compound & symmetry & system & experiment & functional & calculated band gap [eV] \\
\hline
CaGdCuS$_{3}$ & Cmcm & - & - & HSE & 2.12 \\
InGaMgO$_{4}$ & R3m & - & - & r²SCAN & 2.73 \\
SrMg2Bi2 & P-3m1 & - & - & HSE06 with spin-orbit coupling & 0.41 \\
AgPaVS$_{4}$ & Imma & - & - & HSE & 1.53 \\
(111)-oriented RuIr$_{3}$ surface & Pm$\bar{3}$m & film 11.0 angstroms in thickness & - & HSE & 0.00 \\
(010)-oriented Nb$_{5}$Ge surface & Cmmm & film 6.8 angstroms in thickness & - & HSE & 0.00 \\
V$_{0.25}$Mn$_{0.75}$O$_{2}$ & Pnma & random-alloy phase & - & HSE & 2.03 \\
AgZr$_{2}$F$_{11}$ & Ibam & - & - & HSE & 2.81 \\
Mn$_{3}$PS$_{8}$ & R$\bar{3}$m & - & - & HSE & 0.30 \\
CsRbLi$_{4}$BiSb & Pmm2 & at p = 4 GPa & - & MN15 & 2.25 \\
Ag$_{3}$Ge$_{5}$P$_{6}$ & I$\bar{4}$3m & start: r²SCAN & band gap = 0.76 eV (single crystal, p-type) & GW (G₀W₀@r²SCAN) & 0.89 \\
ordered TaPTe$_{0.75}$Se$_{0.25}$ & C2 & - & - & HSE & 0.00 \\
Cu3Au-type Pt$_{3}$Pb & - & - & - & LDA & 0.00 \\
Pd2Ni4ZnCd5 & I4/mmm & at 3 GPa & - & HSE & 0.00 \\
YHf$_{2}$Rh$_{3}$ & P4/mmm & - & - & HSE & 0.00 \\
K3TlAg4F16 & P422 & - & - & HSE & 0.00 \\